DFT results

When RbKPtGe (P3m1) is calculated with r2SCAN+rVV10, the total spin moment is 0.00 μB per formula unit.

When CsPaO₃ (cesium protactinium oxide) (Pm3̄m, #221) is calculated with DFT (PBEsol), the net moment per formula unit is 0.00 μB.

When Rb₂Au₃As₂ (rubidium gold arsenide) (P3̄m1, #164) is calculated with r2SCAN+rVV10, the total spin moment per formula unit is 0.00 μB.

When Ni2MnSi (Fm-3m) is calculated with r2SCAN meta-GGA, the magnetic moment is 4.29 μB per formula unit.

When double perovskite BiYBa₂O₆ (Fm3̄m, #225) is calculated with r2SCAN meta-GGA, the total magnetic moment is 0.00 μB/formula unit.

We ran DFT (PBEsol) on MnGaF6 (R-3) (remark: another spin order may be lower) and found that its net moment is 4.0 μB/formula unit.

When Sr₂RuNbO₆ (strontium ruthenium niobium oxide) (P4/mmm, #123) is calculated with PW91, the total magnetic moment is 1.20 μB per formula unit.

When MgZrH4 (R3m) is calculated with r2SCAN meta-GGA, the net magnetic moment is 0.00 μB per formula unit.

When MnAsS₄ (C2/m, #12) is calculated with r2SCAN+rVV10+SOC, the magnetic moment is 2.29 μB/formula unit.

When intermetallic Pt₄Ag₇ (Cm, #8) is calculated with DFT (PBEsol), the total magnetic moment is 0.00 μB/formula unit.

When Mn₆CN₂ (I4₁/amd, #141) is calculated with r2SCAN+rVV10, the magnetic moment is 0.00 μB/formula unit.

We ran mBEEF on SmRhO3 (Pnma) (remark: other calculations of this phase find no net moment) and found that its magnetic moment per formula unit is 5.0 μB.

We ran optB86b-vdW on SrHF (P6̄2m, #189) and found that its magnetic moment per formula unit is 0.00 μB.

We ran PBEsol+SOC on SnGeMoSiO₆ (R3, #146) (remark: another spin order may be lower) and found that its magnetic moment is 1.99 μB/formula unit.

When AmP (Fm-3m) is calculated with DFT-LDA, the total magnetic moment per formula unit is 5.99 μB.

When Ra3IrO6 (C2/m) is calculated with r2SCAN meta-GGA, the magnetic moment per formula unit is 0.00 μB.